First-principles data

Ba5TeS4 (R-3m, No. 166) (compare: mixture) was studied in LDA, where its V_LDA equals 32.56 Å3/atom and its LDA formation energy equals -2.100 eV atom⁻¹.